Computed values

r²SCAN predicts that Sr2CuIO6 (space group I4/m, no. 87) has an ε2^inter(3 eV) of 0.69 and an ε2^inter(5 eV) of 2.1.
r²SCAN gives yttrium indium germanide (Y2In3Ge3) (space group Pmmm, no. 47) an ε2^inter(0.5 eV) of 93, an ε2^inter(0.75 eV) of 57, an ε2^inter(1 eV) of 40, an ε2^inter(1.25 eV) of 35, an ε2^inter(1.5 eV) of 29 and an ε2^inter(2 eV) of 23.
r²SCAN predicts that scandium zirconium tin boride (Sc2ZrSnB) (space group P4/mmm, no. 123) has an ε2^inter(0.5 eV) of 1.4, an ε2^inter(0.75 eV) of 1.9, an ε2^inter(1 eV) of 7.9, an ε2^inter(1.25 eV) of 14, an ε2^inter(1.5 eV) of 19 and an ε2^inter(2 eV) of 22.
r²SCAN predicts that the Sr-Cu-Zn compound SrCu2Zn (space group R-3m, no. 166) has an ε2^inter(0.5 eV) of 72, an ε2^inter(0.75 eV) of 28, an ε2^inter(1 eV) of 25, an ε2^inter(1.25 eV) of 12, an ε2^inter(1.5 eV) of 7.1 and an ε2^inter(2 eV) of 4.4.
r²SCAN predicts that Sc4C2SbS (space group P-6m2, no. 187) has an ε2^inter(0.5 eV) of 13, an ε2^inter(0.75 eV) of 17, an ε2^inter(1 eV) of 21, an ε2^inter(1.25 eV) of 9.5, an ε2^inter(1.5 eV) of 9.7 and an ε2^inter(2 eV) of 9.9.
r²SCAN predicts that La2PtGe (space group P21/m) has an ε2^inter(3 eV) of 9.3 and an ε2^inter(5 eV) of 9.4.
r²SCAN gives BaRhCuSb2 (space group P4/nmm) an ε2^inter(0.5 eV) of 42, an ε2^inter(0.75 eV) of 29, an ε2^inter(1 eV) of 19, an ε2^inter(1.25 eV) of 15, an ε2^inter(1.5 eV) of 11 and an ε2^inter(2 eV) of 7.6.
r²SCAN predicts that titanium niobium germanide (Ti2NbGe6) (space group C222, no. 21) has an ε2^inter(0.5 eV) of 42, an ε2^inter(0.75 eV) of 34, an ε2^inter(1 eV) of 30, an ε2^inter(1.25 eV) of 26, an ε2^inter(1.5 eV) of 29 and an ε2^inter(2 eV) of 28.
r²SCAN gives Zr2PdPt (space group Pmn21) an ε2^inter(0.5 eV) of 62, an ε2^inter(0.75 eV) of 42, an ε2^inter(1 eV) of 31, an ε2^inter(1.25 eV) of 29, an ε2^inter(1.5 eV) of 25 and an ε2^inter(2 eV) of 20.
r²SCAN predicts that strontium copper gold germanide (Sr2Cu4AuGe3) (space group P-4m2, no. 115) has an ε2^inter(3 eV) of 7.4 and an ε2^inter(5 eV) of 6.5.
r²SCAN gives ordered VW2.5Mo2.5 (space group C2/m, no. 12) an ε2^inter(3 eV) of 23 and an ε2^inter(5 eV) of 23.
r²SCAN predicts that Sc6Rh5Ge (space group Immm) has an ε2^inter(0.5 eV) of 155, an ε2^inter(0.75 eV) of 66, an ε2^inter(1 eV) of 33, an ε2^inter(1.25 eV) of 18, an ε2^inter(1.5 eV) of 13 and an ε2^inter(2 eV) of 7.9.
r²SCAN predicts that titanium nickel germanide (TiNi4Ge) (space group C2/m, no. 12) has an ε2^inter(0.5 eV) of 60, an ε2^inter(0.75 eV) of 46, an ε2^inter(1 eV) of 35, an ε2^inter(1.25 eV) of 28, an ε2^inter(1.5 eV) of 22 and an ε2^inter(2 eV) of 21.
r²SCAN+rVV10 gives Y5SnTe4 (space group I4/m) an ε2^inter(0.5 eV) of 11, an ε2^inter(0.75 eV) of 3.3, an ε2^inter(1 eV) of 1.8, an ε2^inter(1.25 eV) of 1.6, an ε2^inter(1.5 eV) of 2.6 and an ε2^inter(2 eV) of 7.3.
r²SCAN predicts that Ti2MoFe5B2 (space group P4/mbm) has an ε2^inter(3 eV) of 26 and an ε2^inter(5 eV) of 11.
r²SCAN gives the Fe-Co-Rh compound Fe6CoRh (space group Cmmm, no. 65) an ε2^inter(0.5 eV) of 62, an ε2^inter(0.75 eV) of 36, an ε2^inter(1 eV) of 25, an ε2^inter(1.25 eV) of 27, an ε2^inter(1.5 eV) of 23 and an ε2^inter(2 eV) of 21.
r²SCAN gives CaAu2Si2 (space group I4/mmm) an ε2^inter(3 eV) of 17 and an ε2^inter(5 eV) of 5.5.
r²SCAN predicts that Sc6ZnP2S3 (space group C2/m, no. 12) has an ε2^inter(3 eV) of 6.8 and an ε2^inter(5 eV) of 7.2.
r²SCAN predicts that the Ti-Fe-Sn compound Ti2Fe3Sn (space group P63/mmc, no. 194) has an ε2^inter(0.5 eV) of 70, an ε2^inter(0.75 eV) of 61, an ε2^inter(1 eV) of 48, an ε2^inter(1.25 eV) of 37, an ε2^inter(1.5 eV) of 31 and an ε2^inter(2 eV) of 22.
r²SCAN gives SrRhGeN (space group P4/nmm) an ε2^inter(0.5 eV) of 48, an ε2^inter(0.75 eV) of 26, an ε2^inter(1 eV) of 7.5, an ε2^inter(1.25 eV) of 4.7, an ε2^inter(1.5 eV) of 8.4 and an ε2^inter(2 eV) of 12.
r²SCAN+rVV10 gives strontium silver telluride (Sr2AgTe3) (space group Cmcm, no. 63) an ε2^inter(3 eV) of 0.55 and an ε2^inter(5 eV) of 7.9.
r²SCAN predicts that MAB phase Mo2AlB2 (space group Cmmm) has an ε2^inter(0.5 eV) of 37, an ε2^inter(0.75 eV) of 21, an ε2^inter(1 eV) of 11, an ε2^inter(1.25 eV) of 8.1, an ε2^inter(1.5 eV) of 8.0 and an ε2^inter(2 eV) of 11.
r²SCAN gives the Sr-Mg-Ag compound Sr2Mg12Ag5 (space group R-3m, no. 166) an ε2^inter(0.5 eV) of 149, an ε2^inter(0.75 eV) of 83, an ε2^inter(1 eV) of 40, an ε2^inter(1.25 eV) of 23, an ε2^inter(1.5 eV) of 13 and an ε2^inter(2 eV) of 12.
r²SCAN gives copper palladium selenide (CuPdSe4) (space group C2/m, no. 12) an ε2^inter(0.5 eV) of 86, an ε2^inter(0.75 eV) of 70, an ε2^inter(1 eV) of 64, an ε2^inter(1.25 eV) of 40, an ε2^inter(1.5 eV) of 28 and an ε2^inter(2 eV) of 19.